Within DFT-r2SCAN, MgGa4O7 in C2/c (at 3 GPa) is found to have a longest distance from Ga to its first shell of neighbours of 1.874 Å and a change in volume of -2.266 %.